First-principles data

Compound; Symmetry; Case; Functional; Result
zinc-blende gallium(III) nitride; F-43m; N vacancy defect; HSE06; "charge-state transition level (+2/+3) referenced to the VBM 0.25 eV; charge-state transition level (+2/+3) under the CBM 2.75 eV; charge-state transition level (+1/+2) referenced to the VBM 0.36 eV; charge-state transition level (+1/+2) under the CBM 2.65 eV; charge-state transition level (0/+1) referenced to the VBM 2.98 eV; charge-state transition level (0/+1) under the CBM 0.03 eV"
Ca2GdRuO6; Pc; -; r2SCAN; separation of the two highest valence bands in the VBM spin channel 0.05 eV
YPSe3S; P-1; at 300 K; r2SCAN+rVV10; "phonon thermal conductivity in the a direction inside one 100 nm grain 1.1 W m-1 K-1; grain-interior phonon thermal conductivity parallel to b at 100 nm grain size 0.82 W m-1 K-1; intragranular κ_lat along the c axis (grain size 100 nm) 0.34 W m-1 K-1"
Sr3O2(AsO4); Cmc2_1; -; HSE06; "ε_∞ 4.79; refraction index 2.19; birefringence 1.305; R (below E_g) 0.139; electronic polarizability 22.2 Å³ per formula unit"
Hf2IrZn; P4/mmm; -; r2SCAN; electronic density of states at the Fermi level N(E_F) 0.49 per eV per atom
LaAuIn4; Cmcm; -; r2SCAN; "number of 5d electrons per lanthanum atom in filled states 2.2; mean energy of the filled lanthanum 5d states measured from the Fermi level -2.37 eV; number of 4f electrons per lanthanum atom in filled states 0.2; mean energy of the filled lanthanum 4f states measured from the Fermi level -1.22 eV; number of 5d electrons per gold atom in filled states 9.5; mean energy of the filled gold 5d states measured from the Fermi level -5.50 eV"
Ag2CdSiS2Se2; C2; +1.6% uniaxial strain along [010]; PBEsol+D3(BJ); calculated lowest direct band-gap energy E_dir 0.661 eV
InPS4; I-4; -; r2SCAN; static k value 8